At the rSCAN level, Sr3Mg2Ag2As4 in P-3m1 shows a cell volume V of 275.6 Å³ and a number of formula units Z of 1.
At the MACE-MPA-0 (machine-learned potential) level, HfAuIn in F$\bar{4}$3m shows a unit cell volume of 273.9 Å³, a number of atoms in the cell of 12 and a volume per atom of 22.83 Å³.
According to DFT (PBE), Cu$_{2}$TiWO$_{6}$ in R3 has a conventional cell volume (hexagonal axes) of 324.5 Å³ and a number of formula units Z of 3.
At the r2SCAN meta-GGA level, HfTiSnC in P-3m1 shows a unit cell volume (Z = 2) of 129.0 Å³.
At the DFT (PBEsol) level, Cd$_{2}$ZnTe$_{3}$ in Cc shows a unit cell volume of 765.8 Å³ and a number of formula units Z of 4.
According to r2SCAN meta-GGA, CsCl-type LiAg in Pm$\bar{3}$m has a volume of the unit cell (2 atoms) of 31.04 Å³ and a volume per atom of 15.52 Å³.
According to PET-OMat-S (machine-learned potential), NiPt$_{3}$Si$_{4}$ in Pm has a volume of the conventional unit cell (Z = 1) of 116.3 Å³.
According to r2SCAN meta-GGA, La$_{3}$Rh$_{2}$Si$_{3}$ in Cmcm has a unit-cell volume of 716.5 Å³ and a number of atoms in the cell of 32.
At the HSE06 hybrid DFT level, Cd2HgZnSe4 in Amm2 shows a volume of the unit cell (16 atoms) of 441.6 Å³.
According to r2SCAN meta-GGA, AlB2-type TiB2 in P6/mmm has a cell volume (3 atoms) of 25.53 Å³.
At the r2SCAN meta-GGA level, K$_{2}$MgSiO$_{4}$ in Pca2$_{1}$ shows a volume of the unit cell (64 atoms) of 930.6 Å³.
At the r2SCAN meta-GGA level, MgMn$_{4}$S$_{3}$Se$_{2}$ in R3m (remark: not the ground state) shows a cell volume (hexagonal axes) of 714.5 Å³ and a number of formula units Z of 3.
According to DFT (PBEsol), CsZnSbCl$_{6}$ in P312 has a unit cell volume of 294.4 Å³ and a number of atoms in the cell of 9.
According to r2SCAN meta-GGA, Rb$_{2}$TeSe$_{2}$ in Cmc2$_{1}$ has a unit-cell volume of 718.3 Å³ and a number of atoms in the cell of 20.
According to MS2, 1T-TiS2 in P-3m1 has a cell volume V (3 atoms) of 61.86 Å³.
At the r²SCAN+D3(BJ) level, C$_{6}$H$_{3}$I$_{2}$NTe$_{3}$ in P$\bar{1}$ shows a volume of the conventional unit cell (Z = 2) of 587.7 Å³ and a volume per atom of 19.59 Å³.
At the r2SCAN meta-GGA level, NbReSi in P-62m shows a unit-cell volume of 133.7 Å³, a number of formula units Z of 3 and a volume per atom of 14.85 Å³.
At the DFT (PBEsol) level, V3Se4 in C2/m (remark: not the ground state) shows a volume of the conventional unit cell of 238.8 Å³, a number of formula units Z of 2 and a volume per atom of 17.06 Å³.
According to BLYP, BaBi$_{2}$ in Fd$\bar{3}$m has a conventional cell volume (Z = 8) of 963.0 Å³ and a volume per atom of 40.12 Å³.
According to WC, InNiSb in F-43m has a unit cell volume (Z = 4) of 237.2 Å³.
At the r2SCAN meta-GGA level, Zr$_{3}$NbGa$_{2}$C$_{2}$ in P$\bar{3}$m1 shows a unit cell volume of 260.6 Å³ and a number of formula units Z of 2.
According to PET-OMat-S (machine-learned potential), Ta$_{5}$Mn$_{3}$ in P4/mmm has a volume of the conventional unit cell of 123.0 Å³ and a number of atoms in the cell of 8.
At the r2SCAN meta-GGA level, TaGe$_{2}$ (tantalum digermanide) in P4/nmm shows a cell volume V of 101.4 Å³ and a number of formula units Z of 2.
At the r²SCAN+rVV10 level, (NH$_{4}$)$_{2}$CuBr$_{3}$ in Pnma shows a cell volume V of 744.2 Å³ and a number of formula units Z of 4.
According to r2SCAN meta-GGA, Li$_{4}$EuIn in F$\bar{4}$3m has a conventional cell volume of 518.6 Å³ and a number of atoms in the cell of 24.
At the PET-MAD-S 1.6 (machine-learned potential) level, Nb$_{2}$O$_{2}$F$_{3}$ in C2/c shows a volume of the unit cell (Z = 4) of 360.6 Å³ and a volume per atom of 12.88 Å³.
At the r²SCAN+U+rVV10 level, Tl$_{2}$Fe$_{2}$Cl$_{7}$ in Cm shows a volume of the conventional unit cell of 657.8 Å³ and a number of formula units Z of 2.
At the DFT (PBEsol) level, Ir$_{3}$Au in Cmmm shows a unit cell volume (8 atoms) of 117.7 Å³ and a volume per atom of 14.71 Å³.
At the r²SCAN+D3(BJ) level, GaAl$_{2}$N$_{2}$P in P3m1 shows a volume of the conventional unit cell of 81.16 Å³ and a number of formula units Z of 1.
At the DFT (PBEsol) level, In3P2As in Pmn21 shows a conventional cell volume of 315.7 Å³ and a number of atoms in the cell of 12.
At the DFT (PBEsol) level, SrCaScIrO6 in F-43m shows a cell volume (Z = 4) of 495.3 Å³ and a volume per atom of 12.38 Å³.
According to r2SCAN meta-GGA, LiAlSiI$_{3}$Br$_{5}$ in P2$_{1}$3 has a conventional cell volume of 1640 Å³, a number of formula units Z of 4 and a volume per atom of 37.27 Å³.